{"compound": "Cu (100) [Fm-3m] with a ZrC (100) [Fm-3m] overlayer", "method": "r2SCAN+rVV10", "work of separation [J/m²]": 2.49, "shortest distance across [Å]": 2.02, "contact potential [eV]": -0.469}
{"compound": "In2O3", "space_group": "No. 36", "system": "+1.5% biaxial strain in the (001) plane", "method": "r2SCAN", "energy relative to the unstrained cell [meV/atom]": 2.782, "mean in-plane stress, positive in tension [GPa]": 1.532}
{"compound": "VSiF6", "space_group": "No. 148", "method": "r2SCAN+U", "distance to the next valence band of its spin [eV]": 0.02}
{"compound": "Zn2SiO4", "space_group": "R-3", "system": "holes", "method": "r2SCAN + SOC", "remark": "The holes are so heavy that they may hop rather than move in bands, which the calculation assumes", "Seebeck coefficient at 300 K (doping 1e+18 per cm³) [μV/K]": 662, "Seebeck coefficient at 300 K (doping 1e+19 per cm³) [μV/K]": 464, "Seebeck coefficient at 300 K (doping 1e+20 per cm³) [μV/K]": 274, "Seebeck coefficient at 300 K (doping 1e+21 per cm³) [μV/K]": 126}
{"compound": "glassy Si–Y–O (21.1 at.% Si, 14.7 at.% Y and 64.2 at.% O)", "method": "a learned potential", "density [g/cm³]": 3.502, "number density [atoms/nm³]": 72.128, "mean coordination of the cations": 5.042}
{"compound": "AuSn2As3", "space_group": "No. 9", "method": "r2SCAN+rVV10", "plasma frequency [eV]": 1.32, "rms Fermi velocity [×10⁵ m/s]": 4.79, "resistivity times mean free path [×10⁻¹⁶ Ω m²]": 142, "lowest plasma frequency [eV]": 0.95, "highest plasma frequency [eV]": 1.72, "resistivity times mean free path along best axis [×10⁻¹⁶ Ω m²]": 85.8}
{"compound": "ZnMoN2", "space_group": "No. 186", "method": "r2SCAN", "bulk over shear modulus": 2.04, "longitudinal sound speed [km/s]": 7.51, "transverse sound speed [km/s]": 4.09, "mean sound speed [km/s]": 4.56, "Debye temperature [K]": 620, "minimum lattice thermal conductivity [W/(m K)]": 1.8}
{"compound": "Cs2ZrSe3", "space_group": "No. 63", "method": "r2SCAN and r2SCAN+rVV10", "highest polar longitudinal frequency [cm-1]": 308}